DFT results

Crystal	Symmetry	Method	Result
CaGa₂Al	Pnma	r2SCAN meta-GGA	principal component of the electric field gradient at the calcium site -0.35 ×10²¹ V/m²; EFG asymmetry (Ca) 0.91; unsigned quadrupole coupling constant (QCC) of Ca 0.344 MHz; Ca NQR frequency ν_NQR (highest line) 0.067 MHz; principal component of the electric field gradient at the aluminum site 1.18 ×10²¹ V/m²; EFG asymmetry (Al) 0.46
CdCl₂·H₂O	Cmcm	r2SCAN+rVV10	principal component of the electric field gradient at the cadmium site 9.28 ×10²¹ V/m²; EFG asymmetry (Cd) 0.47; principal component of the electric field gradient at the oxygen site -12.9 ×10²¹ V/m²; EFG asymmetry (O) 0.78; unsigned quadrupole coupling constant (QCC) of O 7.98 MHz; O NQR frequency ν_NQR (highest line) 2.19 MHz